DFT results

| Crystal | Space group | Functional | Remark | Result |
|---|---|---|---|---|
| NaLiB4O7 | Fdd2 | r2SCAN meta-GGA | - | electron Frohlich coupling 2.78; electron polaron binding 220 meV; electron polaron mass 1.1 m_e; hole Frohlich coupling 9.43; mean longitudinal polar phonon 76 meV |
| Na2SbBr5 | C2 | r2SCAN+rVV10 | - | field gradient Vzz (Na) -0.087 ×10²¹ V/m²; field gradient's asymmetry (Na) 0.91; quadrupole coupling size (Na) 0.220 MHz; highest NQR line (Na) 0.124 MHz; field gradient Vzz (Sb) -2.11 ×10²¹ V/m²; field gradient's asymmetry (Sb) 0.08 |
| LiSrVF6 | P-31c | HSE06 hybrid DFT | - | sizes of the largest moments within atomic spheres (V) 1.55 μB |
| Y4Ge3 | I-43d | DFT (PBEsol) | - | magnetic moment 0.00 μB per atom |
| melt-quenched amorphous Zr0.67Sc0.21Hf0.12OxNy (N/(N+O) = 0.49) | - | r2SCAN+rVV10 | a learned potential made the glass; this method failed its lab check; its conductivities tend to be low | Allen-Feldman thermal conductivity (600 K) 1.11 W/(m K) |
| LaCu2PuO2S2 | P4mm | r2SCAN meta-GGA | - | magnetisation 0.44 T |
| BaMn2P2 | I4/mmm | PBE0 | - | isotropic shear modulus 32.8 GPa; isotropic Young's modulus 81.5 GPa; isotropic Poisson's ratio 0.243; elastic constant C11 125 GPa; elastic constant C12 13.2 GPa; elastic constant C13 28.3 GPa |
| LiInZrSe3 | P21/m | DFT (PBEsol) | - | volume 23.8 Å³ per atom |